| formula | symmetry | system | theory | remark | result |
|---|---|---|---|---|---|
| MgTa2O6 | Pbcn | holes | HSE06 + spin-orbit coupling | The holes are so heavy that they may hop rather than move in bands, which the calculation assumes | Seebeck coefficient at 900 K (doping 1e+18 per cm³) 875 μV/K; Seebeck coefficient at 900 K (doping 1e+19 per cm³) 677 μV/K; Seebeck coefficient at 900 K (doping 1e+20 per cm³) 478 μV/K; Seebeck coefficient at 900 K (doping 1e+21 per cm³) 281 μV/K |
| Sc6PtSe2 | P-62m, hexagonal | (10-10) surface plane, 12.9 Å thick | HSE12s | - | calculated band gap 0.00 eV |
| BaZn(SeO4)2 | R-3, rhombohedral | - | r2SCAN | - | mean phonon frequency (Ba) 81 cm-1; mean phonon frequency (Zn) 163 cm-1; mean phonon frequency (Se) 337 cm-1; mean phonon frequency (O) 443 cm-1 |
| KBOC (K3B6O10Cl) | R3m, rhombohedral | free holes | r2SCAN + spin-orbit coupling | The holes are so heavy that they may hop rather than move in bands, which the calculation assumes | Seebeck coefficient at 900 K (doping 1e+18 per cm³) 891 μV/K; Seebeck coefficient at 900 K (doping 1e+19 per cm³) 692 μV/K; Seebeck coefficient at 900 K (doping 1e+20 per cm³) 494 μV/K; Seebeck coefficient at 900 K (doping 1e+21 per cm³) 296 μV/K |